According to r²SCAN, a-Fe68Ga12Zr6B14 (at.%) (remark: a learned potential made the glass; this method failed its lab check) has a vibrational contribution to the thermal conductivity at 300 K of 0.82 W m-1 K-1.